{"formula": "AlKSiO4", "sg": "I-4", "case": "-0.5% biaxial strain in the (001) plane", "xc": "r²SCAN", "energy at which optical absorption first reaches 10 per micrometre [eV]": 7.360, "reflectance at 589 nm [%]": 4.280, "refractive index at 589 nm": 1.522, "extinction coefficient k at 589 nm": 0.000, "refractive index at 193 nm": 1.708, "extinction coefficient k at 193 nm": 0.004, "observed": "unstrained AlKSiO4 (kalsilite, P63): refractive index = 1.54 (at 589 nm, single listed value)"}
{"formula": "SnY4SbS2", "sg": "P2/m", "xc": "PBEsol", "bulk modulus B [GPa]": 75}
{"formula": "ZnSO4·H2O", "sg": "C2/c", "case": "electrons", "xc": "HSE06 + SOC", "Seebeck coefficient (1e+18 cm⁻³ doping, 300 K) [μV/K]": -403, "Seebeck coefficient (1e+19 cm⁻³ doping, 300 K) [μV/K]": -213, "Seebeck coefficient (1e+20 cm⁻³ doping, 300 K) [μV/K]": -68}
{"formula": "VHI4", "sg": "C2/c", "xc": "r2SCAN+U+rVV10", "V-site Vzz [×10²¹ V/m²]": -8.38, "EFG asymmetry parameter η at the V site": 0.04, "magnitude of the V quadrupole coupling constant [MHz]": 10.5, "max. NQR freq. (V) [MHz]": 2.26, "H-site Vzz [×10²¹ V/m²]": 0.42, "EFG asymmetry parameter η at the H site": 0.03}
{"formula": "RbCrP2Se3S4", "sg": "C2", "xc": "r2SCAN+rVV10", "formation energy from the elements [eV atom⁻¹]": -0.64}
{"formula": "alpha-aluminum oxide", "sg": "R-3c", "case": "Cu_i–Mg_Al", "xc": "r²SCAN", "remark": "Mg_Al–Cu_i can rearrange into a lower defect", "ε(+1/0) − Ev [eV]": 2.55}
{"formula": "Fr2NiF6", "sg": "Fm-3m", "xc": "r²SCAN", "directionally averaged hole effective mass (harmonic mean) [m_0]": 2.854}
{"formula": "In2NbZr3", "sg": "Cmmm", "xc": "r²SCAN", "CIELAB lightness L*": 79, "a* value": 0.00, "CIELAB b* (+ yellow, − blue)": 1, "CIELAB chroma C*": 1}
{"formula": "PuIn2LiBr6", "sg": "R-3", "xc": "r2SCAN+rVV10", "magnitude of the spin contribution to the plutonium magnetic moment in the presence of SOC [μ_B]": 4.63, "net spin moment with SOC [μB per formula unit]": 4.86}
{"formula": "Ta7GdO19", "sg": "P-6c2", "xc": "r2SCAN and HSE06", "remark": "signs depend on the cell's orientation", "piezoelectric strain coefficient d22 [pC/N]": 1.6}
{"formula": "Ni4Mg8Y", "sg": "I4/mmm", "xc": "r²SCAN", "ε2 at 0.5 eV excluding the intraband (Drude) term": 143, "ε2 at 0.75 eV excluding the intraband (Drude) term": 59, "ε2 at 1 eV excluding the intraband (Drude) term": 29, "ε2 at 1.25 eV excluding the intraband (Drude) term": 20, "ε2 at 1.5 eV excluding the intraband (Drude) term": 17, "ε2 at 2 eV excluding the intraband (Drude) term": 16}
{"formula": "PbGeS3", "sg": "P21/c", "xc": "r2SCAN+rVV10", "Pb-site Vzz [×10²¹ V/m²]": -15.7, "EFG asymmetry parameter η at the Pb site": 0.54, "Ge-site Vzz [×10²¹ V/m²]": 4.62, "EFG asymmetry parameter η at the Ge site": 0.89, "magnitude of the Ge quadrupole coupling constant [MHz]": 21.9, "max. NQR freq. (Ge) [MHz]": 3.41}
{"formula": "ordered Cs0.5K1.5TlCl3", "sg": "C2/m", "xc": "r2SCAN+rVV10", "formation energy from the elements [eV atom⁻¹]": -1.91}
{"formula": "Al2CaSe4", "sg": "I422", "case": "(100) face, 11.2 Å film", "xc": "HISS", "conduction band minimum below the vacuum level [eV]": 3.04}
{"formula": "GaNb8", "sg": "Fmmm", "xc": "r²SCAN", "reflectance at 450 nm [%]": 54, "reflectance at 550 nm [%]": 61, "reflectance at 633 nm [%]": 67, "reflectance at 650 nm [%]": 68}
{"formula": "Ta3ZrN4", "sg": "P-6m2", "case": "on the lattice of Ta3NbN4", "xc": "r²SCAN", "⟨dNN⟩ [angstrom]": 2.206, "avg. NN distance at the Zr site (6 neighbors) [angstrom]": 2.294}